Calculated properties

Compound	Symmetry	Method	Result
SnGaPd6	P4/mmm	r2SCAN	unit cell volume (8 atoms) 122.8 Å³; volume per atom 15.35 Å³
SnCdBi2O6	R3	r2SCAN	volume of the conventional unit cell (hexagonal axes, 30 atoms) 437.1 Å³; volume per atom 14.57 Å³
LaBaNSe	Pca21	PBEsol	cell volume (Z = 4) 469.4 Å³
Au2Sc7S2	Imm2	r2SCAN	conventional cell volume 445.3 Å³; number of atoms in the cell 22
In3Li2	Cmmm	r2SCAN	conventional cell volume 425.4 Å³; number of formula units Z 4; volume per atom 21.27 Å³
CoIrRu	P3m1	PBEsol	volume of the conventional unit cell 38.29 Å³; number of atoms in the cell 3; volume per atom 12.76 Å³
Mn3YB2	P6/mmm	r2SCAN	volume of the unit cell (Z = 1) 73.74 Å³
ordered Mg0.5Zn0.5Ag3	P4/mmm	PBEsol	unit-cell volume (8 atoms) 131.5 Å³; volume per atom 16.43 Å³